C₁₇H₈AgF₃N₂O₃S (space group P-1, No. 2)
functional: r²SCAN+rVV10
energy above hull: 387 meV/atom
cohesive energy: 5.26 eV/atom
density: 1.98 g/cm³

BaRu2Ge2B (space group P4/mmm)
functional: DFT (r2SCAN)
reflectance (450 nm): 33 %
reflectance (550 nm): 42 %
reflectance (633 nm): 46 %
reflectance (650 nm): 47 %

TiMn₃ (space group C2/m, No. 12)
functional: DFT (r2SCAN)
states at the Fermi level: 0.60 per eV per atom

RbCe₂S₆ (space group Immm, No. 71)
functional: r²SCAN+rVV10
magnetisation: 0.050 T
spin polarisation at Fermi level: 100 %

C₆N₄S₂Cl₂ (space group P2₁/c, No. 14)
functional: r²SCAN+rVV10
formation energy: 0.17 eV/atom

Co2IrAl3 (space group P4/mmm)
functional: DFT (r2SCAN)
elastic constant (C11): 346 GPa
elastic constant (C12): 132 GPa
elastic constant (C13): 126 GPa
elastic constant (C33): 383 GPa
elastic constant (C44): 148 GPa
elastic constant (C66): 153 GPa

Ir (001)/MgGa₂O₄ (001) stack
functional: r²SCAN+rVV10 with HSE06 band edges
electron barrier: 1.79 eV

Na2LiTiF6 (space group P21/c)
functional: hybrid DFT (HSE06)
calculated least direct gap: 3.37 eV